compound & symmetry & system & functional & result \\
\hline
Sc$_4$GaGe$_3$O$_4$ & P$\bar{4}$m2 & spin-orbit: if heavy & r2SCAN meta-GGA & line resistivity at 8 nm linewidth and 300 K (square cross-section, r2SCAN with any spin-orbit coupling correction) 20.8 μΩ-cm \\
NbSiAs & P4/nmm & spin-orbit: if heavy & r2SCAN meta-GGA & line resistivity at 8 nm linewidth and 300 K (square cross-section, r2SCAN with any spin-orbit coupling correction) 82.5 μΩ-cm \\
ZrNbTc & P4/nmm & spin-orbit: if heavy & r2SCAN meta-GGA & line resistivity at 8 nm linewidth and 300 K (square cross-section, r2SCAN with any spin-orbit coupling correction) 31.0 μΩ-cm \\
Zr4ON3 & Cmmm & - & r2SCAN meta-GGA & line resistivity at 8 nm linewidth and 300 K (square cross-section, r2SCAN with any spin-orbit coupling correction) 27.4 μΩ-cm; electron transport relaxation time τ$_{tr}$ at room temperature (Drude model, r2SCAN, incl. any SOC correction) 4.7 fs; ρ$_{ph}$(77 K) from Ziman's formula (r2SCAN, with any SOC correction) 3.20 μΩ-cm; ω$_p$ (r2SCAN + SOC correction, if any) 6.00 eV; temperature coefficient of the phonon-limited resistivity at room temperature (r2SCAN, with any spin-orbit correction) 0.405 % per K; maximum-to-minimum directional resistivity ratio from r2SCAN with any spin-orbit coupling correction 2.16 \\
Ti$_3$TcRh$_2$ & P$\bar{3}$m1 & spin-orbit: if heavy & r2SCAN meta-GGA & line resistivity at 8 nm linewidth and 300 K (square cross-section, r2SCAN with any spin-orbit coupling correction) 36.1 μΩ-cm \\